Computed values

BiMg$_{2}$BaSb (P3m1, No. 156) | r²SCAN+rVV10 | root-mean-square displacement of antimony along the c axis at 298 K 0.098 Å | Sb RMS displacement ⊥ c at 298 K 0.099 Å
Sn$_{3}$O$_{5}$Te (Cmc2$_{1}$, No. 36) | r²SCAN+rVV10 | crystal density 5.54 g/cm³ | energy relative to competing phases 422 meV/atom | atomisation energy per atom 4.25 eV per atom
ZnBiLiF$_{6}$ (P$\bar{3}$1c, No. 163) | DFT-r2SCAN | distance to the convex hull 21 meV/atom | atomisation energy per atom 3.89 eV per atom | crystal density 5.68 g/cm³ | E$_{form}$ (SOC) -2.641 eV per atom
Ba$_{3}$Si$_{2}$B$_{6}$O$_{16}$ (P$\bar{1}$, No. 2), $\mathrm{Va_{O}}$ center, 2i site, fractional coordinates 0.37, 0.95, 0.2, growth regime where this defect forms most readily | r²SCAN with HSE06 band edges (remark: further charges may be stable) | formation energy (E$_{F}$ = E$_{g}$/2) 1.81 eV
AlAu$_{2}$Pd$_{3}$ (Cmmm, No. 65), (010) surface, 6.2 Å slab | PET-OMAD-S (machine-learned potential) | E$_{surf}$ 1.63 J/m2
GaRuY$_{3}$ (Fmmm, No. 69) | DFT-r2SCAN | number of 4p electrons per gallium atom in filled states 2.5 | DOS-weighted average of E − E$_{F}$ over occupied Ga 4p states -2.05 eV
Sn$_{5}$AuSb$_{4}$ (I4/mmm, No. 139) | r²SCAN+rVV10 | E$_{form}$ 0.01 eV per atom
ordered Mg$_{0.4}$Cd$_{0.6}$S (R$\bar{3}$m, No. 166), (10$\bar{1}$0) plane strained biaxially by -2% | DFT-r2SCAN | out-of-plane strain ε$_{⊥}$ for the (10$\bar{1}$0) orientation 1.513 %
CdZrO3 (Pnma), at 10 GPa | DFT-HSE06 | distance from oxygen to the furthest atom in its first coordination sphere 2.333 Å | change in cell volume -4.808 %
Rb2Pb2O3 (I213) | DFT-r2SCAN | E$_{form}$ -1.40 eV per atom
Fe$_{2}$YO$_{4}$ (C2/m, No. 12) | DFT-HSE06 | m$_{e}$* (lightest direction) 1.3 mₑ | conduction-band density-of-states effective mass 8.9 mₑ | effective conduction band density of states (300 K) 6.6e+20 cm^-3 | effective hole mass 22 mₑ | effective mass of holes m$_{h}$ along the lowest-mass direction 16 mₑ | largest eigenvalue of the hole effective mass tensor 47 mₑ
MoO$_{2}$H (Pmn2$_{1}$, No. 31) | r²SCAN+U | G 64 GPa | modulus of elasticity in tension 169 GPa
Pd(001) on BaSO4(001) (baryte structure) | r²SCAN+rVV10 with HSE06 band edges | n-type Schottky barrier height 4.50 eV
SnGaAu$_{4}$ (C2/m, No. 12) | DFT-r2SCAN | principal component of the electric field gradient at the gallium site 6.31 ×10²¹ V/m² | η of the EFG at Ga 0.40 | magnitude of e²qQ/h at the Ga site 26.1 MHz | highest Ga NQR frequency 13.4 MHz | principal component of the electric field gradient at the tin site 15.9 ×10²¹ V/m² | η of the EFG at Sn 0.70
PtPdNi$_{2}$Mn (P2$_{1}$/m, No. 11) | DFT-r2SCAN | magnitude of e²qQ/h at the Pd site 6.99 MHz | highest Pd NQR frequency 2.03 MHz
Am$_{2}$Br$_{5}$ (P2$_{1}$/m, No. 11) | r²SCAN+rVV10 | E$_{form}$ -1.99 eV per atom